Computed values

Q: What does r2SCAN with HSE06 band edges give for a F atom occupying a S lattice site in CaSc₂S₄ in Pnma, #62 (4c position, (x, y, z) = (0.47, 0.25, 0.28), growth chemical potentials minimizing the defect's E_form)?
A: The defect formation energy at mid-gap is 0.08 eV.

Task: estimate the r2SCAN with HSE06 band edges result for a N atom occupying a Se lattice site in Cu₂CdSiSe₃S in Cm, #8 (4b position, fractional coordinates 0.13, 0.22, 0.75, optimal growth conditions for forming the defect) (remark: further charges may be stable).
Answer: defect formation energy at mid-gap 2.72 eV

Task: estimate the r2SCAN+rVV10 with HSE06 band edges result for a La atom occupying a Hg lattice site in ordered Hg₀.₅Cd₀.₅Te in P3m1, #156 (under the most favorable growth conditions for the defect).
Answer: defect formation energy at mid-gap 1.19 eV

Task: estimate the r2SCAN with HSE06 band edges result for a Zr atom occupying a Sc lattice site in Ba₂ScSbO₆ in Fm3̄m, #225 (under the most favorable growth conditions for the defect).
Answer: defect formation energy at mid-gap -0.43 eV

Task: estimate the r2SCAN with HSE06 band edges result for an In atom occupying a Sn lattice site in Ta₂FePtSn₂ in I4̄2d, #122 (under the most favorable growth conditions for the defect).
Answer: defect formation energy at mid-gap 0.64 eV

Task: estimate the r2SCAN+rVV10 with HSE06 band edges result for Li on Cd's site in CdS in P63mc (site 2b at 1/3 2/3 0.83, in the growth that favours it most).
Answer: defect formation energy at mid-gap 0.43 eV

Q: What does r2SCAN+rVV10 with HSE06 band edges give for a Mg atom occupying an Al lattice site in GaAl₂Sb₃ in Cc, #9 (4a (0.0, 0.42, 1.0), allowed μ_i giving the lowest defect ΔH_f)?
A: The defect formation energy at mid-gap is 0.18 eV.

Task: estimate the r2SCAN+rVV10 with HSE06 band edges result for a Pr atom occupying a Dy lattice site in KDyS₂ in R3̄m, #166 (under the most favorable growth conditions for the defect).
Answer: defect formation energy at mid-gap 0.10 eV

Task: estimate the r2SCAN+rVV10 with HSE06 band edges result for a F atom occupying a Se lattice site in MgZnTeSe in R3m, #160 (under the most favorable growth conditions for the defect) (remark: further charges may be stable).
Answer: defect formation energy at mid-gap 1.90 eV

Q: What does r2SCAN with HSE06 band edges give for a vacancy on the Ga sublattice in Cu₂Ga₂SeS₃ in C2, #5 (under the most favorable growth conditions for the defect) (remark: further charges may be stable)?
A: The defect formation energy at mid-gap is 1.75 eV.

Task: estimate the r2SCAN+rVV10 with HSE06 band edges result for a vanadium atom occupying a Mg lattice site in Mg₂CdTe₃ in Cc, #9 (4a (0, 0.08, 0), allowed μ_i giving the lowest defect ΔH_f).
Answer: defect formation energy at mid-gap 1.16 eV

Q: What does r2SCAN with HSE06 band edges give for a Sn atom occupying a Ga lattice site in alpha-gallium(III) fluoride (under the most favorable growth conditions for the defect)?
A: The defect formation energy at mid-gap is -0.96 eV.

Q: What does r2SCAN+rVV10 with HSE06 band edges give for a Li atom occupying a Zn lattice site in Sr₂ZnBiP in P2₁/m, #11 (under the most favorable growth conditions for the defect)?
A: The defect formation energy at mid-gap is 0.45 eV.

Task: estimate the r2SCAN+rVV10 with HSE06 band edges result for Cu on Zn's site in ZnTe in P63mc (site 2b at 1/3 2/3 0.12, in the growth that favours it most) (remark: further charges may be stable).
Answer: defect formation energy at mid-gap -0.27 eV

Task: estimate the r2SCAN+rVV10 with HSE06 band edges result for a Fe atom occupying a Ca lattice site in Ca₆Sb₂AsP in P2₁/c, #14 (4e site at (0.37, 0.05, 0.25), most favorable growth conditions for the defect).
Answer: defect formation energy at mid-gap 2.01 eV

Q: What does r2SCAN+rVV10 with HSE06 band edges give for a N atom occupying a Te lattice site in Cd₄TeSeS₂ in I4̄2m, #121 (under the most favorable growth conditions for the defect)?
A: The defect formation energy at mid-gap is 2.90 eV.

Q: What does r2SCAN+rVV10 with HSE06 band edges give for a vacancy on the Se sublattice in rhombohedral indium(II) selenide (3a (0, 0, 0.49), allowed μ_i giving the lowest defect ΔH_f)?
A: The defect formation energy at mid-gap is 1.26 eV.

Q: What does r2SCAN+rVV10 with HSE06 band edges give for a Cr atom occupying an In lattice site in AgInGeTe₄ in I4̄, #82 (under the most favorable growth conditions for the defect)?
A: The defect formation energy at mid-gap is 1.20 eV.

Q: What does r2SCAN with HSE06 band edges give for a C atom occupying an O lattice site in Sr₃WO₆ (tristrontium tungstate) in R3̄, #148 (18f (0.03, 0.18, 0.41), growth conditions giving the lowest defect formation energy) (remark: further charges may be stable)?
A: The defect formation energy at mid-gap is 3.13 eV.

Task: estimate the r2SCAN with HSE06 band edges result for Te on Sb's site in YMo2SbO9 in C2/c (in the growth that favours it most) (remark: further charges may be stable).
Answer: defect formation energy at mid-gap 0.23 eV

Task: estimate the r2SCAN+rVV10 with HSE06 band edges result for a F atom occupying a S lattice site in CsKZrS₃ in C2/c, #15 (4e site at (0, 0.79, 0.25), most favorable growth conditions for the defect) (remark: further charges may be stable).
Answer: defect formation energy at mid-gap -0.28 eV

Q: What does r2SCAN with HSE06 band edges give for a N atom occupying an O lattice site in Rb₂Li₂SiO₄ in P1̄, #2 (2i site, fractional coordinates 0.14, 0.36, 0.61, growth regime where this defect forms most readily)?
A: The defect formation energy at mid-gap is 1.80 eV.

Task: estimate the r2SCAN+rVV10 with HSE06 band edges result for antisite As on the Al sublattice in K₃Al₂As₃ in P2₁/m, #11 (under the most favorable growth conditions for the defect) (remark: further charges may be stable).
Answer: defect formation energy at mid-gap 1.32 eV

Q: What does r2SCAN with HSE06 band edges give for P on N's site in MgB9N in R-3m (in the growth that favours it most)?
A: The defect formation energy at mid-gap is 1.85 eV.